First-principles data

Q: What does r2SCAN+rVV10 give for monoclinic ordered Ag$_{2}$Te$_{0.5}$S$_{0.5}$ in P2$_{1}$?
A: The crystal density is 7.86 g cm⁻³, the decomposition energy (negative if stable) is 26 meV atom⁻¹, the energy of cohesion is 3.11 eV per atom and the DOS at E$_{F}$ is 0.00 per eV per atom.
Measurements on Ag2Te0.5S0.5 (cervelleite, P21/c) find a density of 8.53 g/cm³ (X-ray density).

Q: What does HSE06@PBE give for sphalerite (SZn)?
A: The computed lowest direct band-gap energy E$_{dir}$ is 3.425 eV.
Experimentally, SZn (F-43m) has a band gap of 3.6 eV (sphalerite).

Task: estimate the r2SCAN result for cubic HfMo$_{2}$Pa in Fm$\bar{3}$m.
Answer: crystal density 13.10 g cm⁻³, decomposition energy (negative if stable) 89 meV atom⁻¹, energy of cohesion 6.03 eV per atom and DOS at E$_{F}$ 0.85 per eV per atom

Q: What does PBEsol give for tetragonal GaInLi$_{2}$Te$_{4}$ in I$\bar{4}$?
A: The crystal density is 4.764 g cm⁻³, the mean nearest-neighbor separation is 2.672 Å, the cell length a is 6.366 Å, the unit cell dimension c is 12.19 Å, the mean Ga–neighbor distance (4 nearest neighbors) is 2.623 Å and the mean In–neighbor distance (4 nearest neighbors) is 2.795 Å.